Simulation summary

GGA-PBEsol gives K (Im-3m) (+2% uniaxial strain along [110], other dimensions held) a total EPC strength λ of 0.136 and an electron mean free path (EMFP) at 300 K of 33.78 nm. Experiment gives unstrained K (Im-3m) an electron–phonon coupling constant of 0.13 (recommended thermodynamic lambda).